First-principles data

[r²SCAN] Sr2Cu6P5 (I4/mmm): magnetic moment = 0.00 μB per formula unit
[LDA] hexagonal MoWU₄ (P6/mmm, hexagonal): magnetic moment per formula unit = 0.00 μB
[PBE0] Cs2NaTlH6 (Fm-3m): net magnetic moment = 0.00 μB/formula unit
[r²SCAN] CoPt5 (Cmmm): magnetic moment = 3.67 μB per formula unit
[r2SCAN+rVV10] monoclinic CoLiN (P2₁/c, monoclinic): total magnetic moment per formula unit = 0.00 μB
[r²SCAN] rhombohedral Sn₃TiAg₄Te₈ (R3̄m, rhombohedral) (remark: the magnetic order is undecided): magnetic moment = 0.84 μB/formula unit
[rVV10] tetragonal SnNi₉Fe₂ (P4/mmm, tetragonal): magnetic moment = 10.32 μB per formula unit
[r²SCAN] orthorhombic TaRb₃O₄ (Pnma, orthorhombic): total spin moment = 0.00 μB per formula unit
[r2SCAN+U] cubic NiBa₂TeO₆ (Fm3̄m, cubic): net moment per formula unit = 0.00 μB
[r²SCAN] monoclinic CrMo₅W₂ (P2/m, monoclinic): net moment per formula unit = 0.00 μB
[r2SCAN+U] tetragonal HoRbTe₄ (P4/nbm, tetragonal) (remark: 4f moments left out): net moment m per formula unit = 0.00 μB
[HSE06] pyrochlore Ta₂Hg₂O₇: total magnetic moment = 0.00 μB/formula unit
[r²SCAN] orthorhombic InAgRe₂Ta₂Ti₂ (Pmma, orthorhombic): net moment m per formula unit = 0.00 μB
[r²SCAN] rhombohedral GaLu₃O₆ (R3̄, rhombohedral): net magnetic moment = 0.00 μB/formula unit
[r2SCAN+U] orthorhombic CrFeNiO₄ (Imma, orthorhombic): magnetic moment = 0.00 μB per formula unit
[r²SCAN] AgCuS (Cmcm): magnetic moment per formula unit = 0.00 μB
[r2SCAN+rVV10] tetragonal Pd₉Se (P4/nmm, tetragonal) (remark: the magnetic order is undecided): magnetic moment = 2.36 μB per formula unit
[PBE] C14 Mg₂Y (P6₃/mmc, hexagonal): total spin moment per formula unit = 0.00 μB
[PBEsol] cubic GaNiPtRh (F4̄3m, cubic) (remark: another spin order may be lower): total spin moment = 0.91 μB/formula unit
[LAK] C5H13Cl3N2Mn (P21) (remark: another spin order may be lower): total spin moment = 5.00 μB per formula unit
[PBEsol] hexagonal RhCoAs (P6̄2m, hexagonal) (remark: another spin order may be lower): total magnetic moment = 1.12 μB/formula unit
[PBEsol] monoclinic Al₄GaTi₂Ge (C2/m, monoclinic): net magnetic moment = 0.00 μB per formula unit
[r2SCAN+rVV10] tetragonal TaAu₂CuTe₄ (P4̄2m, tetragonal): net moment per formula unit = 0.00 μB
[r²SCAN] rhombohedral Mn₃NbP₆O₂₄ (R3, rhombohedral) (remark: the magnetic order is undecided): total spin moment per formula unit = 2.00 μB
[PBE+U] MnOF (Pnma) (remark: other calculations of this phase find no net moment): total magnetic moment per formula unit = 4.00 μB
[r²SCAN] orthorhombic TiU₂S₅ (Pnma, orthorhombic): magnetic moment per formula unit = 6.0 μB
[LDA+U+SOC] rhombohedral Gd₃ZnO (R3̄m, rhombohedral): total magnetic moment per formula unit = 0.00 μB
[r2SCAN+rVV10] monoclinic La₂BaTe₄ (P2/m, monoclinic): magnetic moment per formula unit = 0.00 μB
[r²SCAN] monoclinic Au₃LaGe₂ (C2/m, monoclinic): total spin moment = 0.00 μB/formula unit
[r2SCAN+U] argutite (germanium dioxide): magnetic moment = 0.00 μB/formula unit
[PBEsol] hexagonal TcP (P6̄m2, hexagonal): magnetic moment per formula unit = 0.00 μB
[r²SCAN] Sc5Pb3 (P63/mcm): net moment per formula unit = 0.5 μB